Simulation summary

| Compound | Space group | Case | Theory | Remark | Result |
|---|---|---|---|---|---|
| FeRuHfSc | F-43m | - | MACE-MPA-0 (machine-learned potential) | - | softest optical mode frequency at q = 0 (negative if unstable) 148.8 cm^-1 |
| Sr2Au4Zn3Ga | P-4m2 | - | DFT-r2SCAN | - | mean atoms-in-molecules (AIM) charge on Sr 1.46 e; mean atoms-in-molecules (AIM) charge on Au -1.03 e; mean atoms-in-molecules (AIM) charge on Zn 0.30 e; mean atoms-in-molecules (AIM) charge on Ga 0.29 e |
| FeB2 | P6/mmm | - | r²SCAN, quasi-harmonic to first order | - | r2SCAN-calculated average linear thermal expansivity at T = 300 K 7.6 ppm/°C; mean α_L (r²SCAN, 300–1000 K) 9.2 ppm/°C; average Grüneisen parameter at 300 K (r2SCAN) 1.31; α_V B_T (300 K, r²SCAN) 4.40 MPa/K |
| Sc6RhPd5 | Cmmm | - | DFT-r2SCAN | - | imaginary dielectric function ε_2 (interband only) at 3 eV 4.7; imaginary dielectric function ε_2 (interband only) at 5 eV 14 |
| AgPtY2 | Fm-3m | - | DFT-r2SCAN | - | cell volume per atom 22 A^3/atom |
| Cu4Ni2La3 | C2/m | - | DFT-r2SCAN | - | elastic stiffness constant C46 4.6 GPa |
| Ca6Ir2Ag | Immm | - | DFT-r2SCAN | - | imaginary dielectric function ε_2 (interband only) at 3 eV 7.2; imaginary dielectric function ε_2 (interband only) at 5 eV 3.9 |
| HfZrO4 | P-1 | - | DFT-r2SCAN | - | calculated bandgap 4.3 eV |
| AlNi | Pmmn | - | optB88-vdW | doubtful: it includes the strain energy of another functional's geometry | energy relative to the CsCl-type phase 62.45 meV atom⁻¹ |
| Rb2CoI4 | P21/m | - | r²SCAN+U+rVV10 | - | elastic stiffness constant C44 5.7 GPa; elastic stiffness constant C55 7.8 GPa; elastic stiffness constant C66 1.8 GPa; elastic stiffness constant C15 -5.3 GPa; elastic stiffness constant C25 0.6 GPa; elastic stiffness constant C35 3.2 GPa |
| TiTe2 | P6_3mc | ε_biax = +4.5% in the (0001) plane | rVV10 | - | softest optical mode frequency at q = 0 (negative if unstable) 18.03 cm^-1 |
| V4O5F7 | P21 | - | r²SCAN+U | - | number of electrons in occupied 3d states per V atom 2.8; vanadium 3d band centre (filled states only, valence band top at zero) -3.89 eV; number of electrons in occupied 2p states per O atom 4.6; oxygen 2p band centre (filled states only, valence band top at zero) -3.64 eV; number of electrons in occupied 2p states per F atom 5.6; fluorine 2p band centre (filled states only, valence band top at zero) -4.67 eV |
| W2CuYO8 | P2/c | - | DFT-r2SCAN | - | modulus of elasticity in shear 37.3 GPa; tensile modulus 99.8 GPa; lateral contraction ratio ν 0.34; ρ_calc 7.35 g/cc; bulk modulus B 86.8 GPa; A_U 2.6 |
| In3Ti9O2(110) surface | C2/m | - | DFT-r2SCAN | - | surface energy γ 1.7 J/m2 |
| Ga3Co2Mn | P4/mmm | - | DFT-r2SCAN | - | maximum magnetic moment on an individual atom 3.33 Bohr magnetons; magnetization 0.00 T; abs((N_↑ − N_↓)/(N_↑ + N_↓)) at E_F 0.00 %; energetic preference for ferromagnetism over the lowest-lying alternative ordering -9 meV per magnetic atom |
| BaSb2Nb2O9 | I4/mmm | - | MACE-MPA-0+D3(BJ) (machine-learned potential) | - | cell volume per atom 14 A^3/atom |
| MnKCl2F | P4/mmm | - | r²SCAN+U | - | effective mass of electrons in the (001) plane 0.39 mₑ; c-axis electron effective mass 0.58 mₑ |
| CsK4Pu3O12 | C2/m | - | r²SCAN+U | - | principal EFG component V_zz at the Cs site -3.16 ×10²¹ V/m²; η_Q(Cs) 0.15; abs(C_Q) for Cs 0.262 MHz; highest NQR transition frequency for Cs 0.056 MHz |
| PtCuSb | F-43m | - | PET-MAD-S 1.6 (machine-learned potential) | - | softest optical mode frequency at q = 0 (negative if unstable) 133.6 cm^-1 |
| chalcopyrite ZnGeN2 | - | temperature: 300, bands: hse06, carriers: holes, doping: 19 | phonons at Γ and the response to a field (r²SCAN) | - | static dielectric constant ε_s (AMSET input) 10.1; effective polar-optical-phonon (POP) energy 80 meV |
| Ag4SiCSe6 | Pm | - | WC | - | density of states N(E) averaged over approximately E_F ± 0.4 eV 0.120 states/eV per atom |
| Sc4Hf3NbN8 | R-3m | - | DFT-r2SCAN | - | principal EFG component V_zz at the Hf site -2.25 ×10²¹ V/m²; η_Q(Hf) 0.67; abs(C_Q) for Hf 183 MHz; highest NQR transition frequency for Hf 37.3 MHz; principal EFG component V_zz at the Nb site -0.81 ×10²¹ V/m²; η_Q(Nb) 0.00 |
| Si5C | P3m1 | ε_biax = -0.8% in the (0001) plane | DFT-HSE06 | - | softest optical mode frequency at q = 0 (negative if unstable) 107.5 cm^-1 |
| MoTl2NaF6 | Fm-3m | - | r²SCAN+U | - | Bader volume averaged over Na sites 7.5 Å^3; Bader volume averaged over Tl sites 27.2 Å^3; Bader volume averaged over Mo sites 12.1 Å^3; Bader volume averaged over F sites 14.3 Å^3 |